Calculations on Ho5S7 in C2/m with r²SCAN (remark: 4f moments left out) yield a total magnetic moment of 0.00 μB/formula unit.